[HSE06 without dispersion (on r2SCAN+rVV10's structures)] CuSbTe (C2/m), scheme: MBD-FI, parts: layers: HSE06 exfoliation energy without dispersion correction = 1.6 meV/Å^2